DFT (r2SCAN) gives RhNaRb₂F₆ (space group Fm3̄m, #225) (in the K₂NaRhF₆ lattice) (remark: doubtful) a hole effective mass (harmonic mean over directions) of 6.620 m0.
DFT (PBE) predicts that zinc blende silicon carbide (-0.5% (001) biaxial strain) has a hole effective mass (harmonic mean over directions) of 0.494 m0, an energy relative to the unstrained structure of 0.767 meV atom⁻¹ and an average in-plane normal stress (+ tensile, − compressive) of -2.171 GPa. When unstrained SiC (3C, F-43m) is measured, the hole mass is 0.45 m_e.
DFT (PBEsol) gives CoNaF₄ (space group Cmmm, #65) (remark: doubtful) a hole effective mass (harmonic mean over directions) of 7.094 m0, a shear modulus (VRH average) of 21.59 GPa, an E_Hill of 57.17 GPa, a VRH Poisson's ratio of 0.324, a speed of sound (longitudinal, polycrystalline) of 4.931 km/s and a S-wave velocity of the polycrystalline material of 2.514 km/s.
PW91 predicts that ordered Sc₀.₅Ga₀.₅N (space group R3̄m, #166) (in the ScInN₂ lattice) has a hole effective mass (harmonic mean over directions) of 0.595 m0.
PBEsol+D3(BJ) predicts that ordered Zn₀.₅Hg₀.₅S (space group P4̄m2, #115) (in the CdHgS₂ lattice) has a hole effective mass (harmonic mean over directions) of 0.122 m0.
PBE+D3(BJ) gives PtHfS₄ (space group P2/m, #10) (+3% strain along the [100] axis, no transverse cell relaxation) a hole effective mass (harmonic mean over directions) of 0.633 m0, an energy relative to the unstrained structure of 1.792 meV atom⁻¹ and a σ_uniaxial (tensile > 0) of 1.020 GPa.
PW91 predicts that O3-ScNaO₂ (-1% (0001) biaxial strain) has a hole effective mass (harmonic mean over directions) of 0.998 m0, an energy relative to the unstrained structure of 2.586 meV atom⁻¹ and an average in-plane normal stress (+ tensile, − compressive) of -3.235 GPa.
DFT (PBEsol) predicts that GaSc₂Y₃N₆ (space group P3m1, #156) (under biaxial strain of +1.6% in the (112̄0) plane, other dimensions fixed) (remark: doubtful: the gap is so narrow that the bands may be inverted) has a hole effective mass (harmonic mean over directions) of 0.599 m0.
DFT (PBEsol) gives Li₂NaAs (space group Fm3̄m, #225) a hole effective mass (harmonic mean over directions) of 0.272 m0, a shear modulus (VRH average) of 26.95 GPa, an E_Hill of 64.67 GPa, an elastic modulus C11 of 64.03 GPa and an elastic modulus C12 of 21.84 GPa.
WC gives ordered Sc₀.₅Al₀.₅N (space group P4̄m2, #115) a hole effective mass (harmonic mean over directions) of 1.940 m0.
rSCAN gives β-cristobalite SiO2 (space group I-42d) (+2% biaxial strain in the (001) plane, other dimensions held) a hole effective mass (harmonic mean over directions) of 2.662 m0, an energy relative to the unstrained structure of 0.273 meV atom⁻¹ and an average in-plane normal stress (+ tensile, − compressive) of 0.891 GPa.
DFT (PBEsol) gives ZnHgMgTe₃ (space group Imm2, #44) (+2% strain along the [010] axis, no transverse cell relaxation) a hole effective mass (harmonic mean over directions) of 0.158 m0, an energy relative to the unstrained structure of 2.484 meV atom⁻¹ and a σ_uniaxial (tensile > 0) of 1.327 GPa.
PBEsol+D3 predicts that ordered Ga₀.₅Al₀.₅N (space group P3m1, #156) (under biaxial strain of +2% in the (112̄0) plane, other dimensions fixed) has a hole effective mass (harmonic mean over directions) of 0.538 m0.
GLLB-SC gives Ga₅InN₆ (space group R3, #146) (under biaxial strain of +1.6% in the (112̄0) plane, other dimensions fixed) a hole effective mass (harmonic mean over directions) of 0.366 m0.
DFT (PBE) gives rutile stannic oxide (at 3 gigapascals) a hole effective mass (harmonic mean over directions) of 1.242 m0.
DFT (PBEsol) predicts that ordered Sc₀.₅In₀.₅N (space group P4/mmm, #123) (superlattice period 1 + 1) (remark: doubtful) has a hole effective mass (harmonic mean over directions) of 0.519 m0.